We ran GGA-PBE on orthorhombic N2TiZr3 (Amm2, no. 38) and found that its cell volume V is 182.9 Å³ and its number of atoms in the cell is 12.